Task: estimate the r2SCAN+SOC result for neutral antisite titanium on the zinc sublattice (Ti_{Zn}) in TiPtNiZn (I-4m2) (32-site supercell, all Δμ = 0 relative to the elemental phases).
Answer: formation enthalpy 0.46 eV

Q: What does DFT (PBEsol) give for a neutral Co vacancy (11-fold site) in MnCo6P4 (P-6m2) (33-atom cell, from the pure elements)?
A: The formation enthalpy is 1.37 eV.

Q: What does PET-OMAD-S (machine-learned potential) give for a neutral vacancy on the calcium sublattice (V_{Ca}) in CaMgSn6 (P4/mmm) (32-site supercell, all Δμ = 0 relative to the elemental phases)?
A: The formation enthalpy is 1.99 eV.

Task: estimate the r2SCAN meta-GGA result for a neutral Hf vacancy in HfZrGe2As2 (P4mm) (24-atom cell, from the pure elements).
Answer: formation enthalpy 5.30 eV

Q: What does r2SCAN meta-GGA give for a neutral vacancy on the lanthanum sublattice (V_{La}) in La2O2Te (I4/mmm) (La-rich limit)?
A: The formation enthalpy is 9.61 eV.

Task: estimate the r2SCAN+rVV10 result for a neutral O vacancy in ilmenite-type TiSnO3 (R-3) (O-rich).
Answer: formation enthalpy 5.25 eV

Q: What does r2SCAN meta-GGA give for a neutral vacancy on the nitrogen sublattice (V_{N}) in marcasite-type RuN2 (N-rich limit)?
A: The formation enthalpy is 1.21 eV.

Q: What does r2SCAN meta-GGA give for a neutral vacancy on the boron sublattice (V_{B}) in HfB12 (Fm-3m) (B-rich limit)?
A: The formation enthalpy is 2.76 eV.

Q: What does r2SCAN+rVV10 give for a neutral Mo vacancy in MoSeS (P-6m2) (site 1d at 1/3 2/3 0.5, Mo-rich)?
A: The formation enthalpy is 6.12 eV.

Task: estimate the HSE06 hybrid DFT result for a neutral O interstitial in LaVO4 (I41/a) (48-atom cell, from the pure elements) (remark: doubtful: it includes the strain energy of another functional's geometry).
Answer: formation enthalpy 1.70 eV

Q: What does optB86b-vdW give for a neutral Te vacancy (site 6 of 9) in Sc2Bi3SbTe9 (P1) (30-atom cell, from the pure elements) (remark: doubtful: it includes the strain energy of another functional's geometry)?
A: The formation enthalpy is 1.92 eV.

Q: What does MACE-MPA-0 (machine-learned potential) give for a neutral Te vacancy (site 5 of 10) in Ge4Bi3InTe10 (Pm) (36-atom cell, from the pure elements) (remark: doubtful: it includes the strain energy of another functional's geometry)?
A: The formation enthalpy is 1.13 eV.

Task: estimate the SevenNet-0 (machine-learned potential) result for a neutral Co-on-Ni antisite in Zr4CoNi (I422) (24-atom cell, from the pure elements).
Answer: formation enthalpy 0.11 eV

Q: What does PET-MAD-S 1.6 (machine-learned potential) give for a neutral Se vacancy in Sn2SSe (R3m) (28-atom cell, from the pure elements) (remark: doubtful: it includes the strain energy of another functional's geometry)?
A: The formation enthalpy is 2.46 eV.

Task: estimate the r2SCAN meta-GGA result for the neutral oxygen interstitial (O_{i}) in Ti6TaAlC4 (P-6m2) (48-site supercell, all Δμ = 0 relative to the elemental phases).
Answer: formation enthalpy -5.28 eV

Q: What does r2SCAN meta-GGA give for a neutral vacancy on the indium sublattice (V_{In}) in Zr2Ni2In (P4/mbm) (In-rich limit) (remark: ends as Ni on In's site beside a vacancy of Ni)?
A: The formation enthalpy is 2.58 eV.